Computed values

Ir2B (Fm-3m) / DFT-r2SCAN / net magnetic moment: 0.00 μB per atom
BaPa2O6 (Fm-3m) / DFT-r2SCAN / net magnetic moment: 0.00 μB per atom
BaPt2Ge2 (P4/nmm) / DFT-r2SCAN / net magnetic moment: 0.00 μB per atom
NaTi2N3 (P-3m1) / DFT-PBEsol / net magnetic moment: 0.00 μB per atom
Sr2MnFeO6 (P6_3/mmc) / r²SCAN+U (remark: the magnetic order is undecided) / net magnetic moment: 0.00 μB per atom
Y2Cl3 (C2/m) / r²SCAN+rVV10 / net magnetic moment: 0.00 μB per atom
Ba2EuNiTa2O9 (P3m1) / r²SCAN+U (remark: the magnetic order is undecided) / net magnetic moment: 0.00 μB per atom
LuScCd (P6_3/mmc) / DFT-r2SCAN / net magnetic moment: 0.00 μB per atom
Mg3SiS4Br2 (P2_1) / DFT-r2SCAN / net magnetic moment: 0.00 μB per atom
TiNbAl6 (Cmmm) / DFT-r2SCAN / net magnetic moment: 0.00 μB per atom
Mg3InP3 (P2_1/c) / DFT-r2SCAN / net magnetic moment: 0.00 μB per atom
Be3P2 (I-42d) / BEEF-vdW / net magnetic moment: 0.00 μB per atom
Na4Bi2Te (P4/mmm) / optB86b-vdW / net magnetic moment: 0.00 μB per atom
CaSiN2 (I-42d) / r²SCANh / net magnetic moment: 0.00 μB per atom
LaRhC2 (Amm2) / r²SCAN+rVV10 / net magnetic moment: 0.00 μB per atom
NaHSO4·H2O (Cc) / DFT-r2SCAN / net magnetic moment: 0.00 μB per atom
CoRhNi2Cu2 (P3m1), m/n superlattice, m = 1, n = 1 / DFT (LDA) / net magnetic moment: 0.47 μB per atom
NaRuO3 (Fd-3m) / DFT-r2SCAN / net magnetic moment: 0.00 μB per atom
NaPtAg (F-43m) / DFT-r2SCAN / net magnetic moment: 0.00 μB per atom
Na2Be3S4 (P-4m2) / DFT-r2SCAN / net magnetic moment: 0.00 μB per atom
Mg4As2Se (Fd-3m) / r²SCAN+rVV10 / net magnetic moment: 0.00 μB per atom
SrCaEuO3 (C2/c) / DFT-r2SCAN / net magnetic moment: 1.17 μB per atom
Cs2AuSF (Cmcm) / DFT-HSE06 / net magnetic moment: 0.00 μB per atom
SrFe3O5 (Cmcm) / r²SCAN+U / net magnetic moment: 0.00 μB per atom